According to PET-OMAD-S (machine-learned potential), orthorhombic Sn3WN6 (Cmc2_1) has a ΔE_f of 0.09 eV/atom.

According to r2SCAN, wurtzite GaP has a number of electrons in occupied 4s states per Ga atom of 1.0, a centroid of the occupied Ga 4s PDOS (E_VBM = 0) of -7.30 eV, a number of electrons in occupied 4p states per Ga atom of 1.9, a number of electrons in occupied 3p states per P atom of 3.7 and a centroid of the occupied P 3p PDOS (E_VBM = 0) of -3.17 eV.

At the r2SCAN+rVV10 level, Ba3Pd4Sb4 (C2/m) shows a CIELAB lightness L* of 69, an a* of -1, a yellowness (b*) of 11 and a chroma (C*_ab) of 11.

At the r2SCAN level, orthorhombic Pd3Be (Cmcm) shows a real part of the dielectric constant at a wavelength of 633 nm of -8.0 and an imaginary part of the dielectric function at 633 nm of 21.